Calculated properties

According to HSE06, tetragonal Sr₂LaMn₂O₇ [I4/mmm] has a calculated band gap of 0.0 eV.

At the HSE06 level, a random substitutional alloy of MgSe₀.₁₁₁S₀.₈₈₉ [F-43m] shows a calculated band gap of 4.3 eV.

At the HSE06 level, monoclinic TlPm(SeO₄)₂ [C2/m] (remark: 4f levels left out) shows a calculated band gap of 5.4 eV.

According to PBEsol, trigonal SrVZnF₆ [P312] has a calculated band gap of 0.4 eV.

At the r2SCAN level, monoclinic Ti₅WC₆ [C2/m] shows a calculated band gap of 0.0 eV.

At the r2SCAN0 level, hexagonal Nd₃Ga₃Ge₂O₁₀S₃ [P-62c] (at the r²SCAN equilibrium geometry) (remark: 4f levels left out) shows a calculated band gap of 5.7 eV.

At the HSEsol level, orthorhombic CrAu₅ [Cmmm] (-1.5% (001) biaxial strain) shows a calculated band gap of 0.0 eV.

At the HSE06 level, a random alloy of FeTiO3 [R-3c] shows a calculated band gap of 1.5 eV.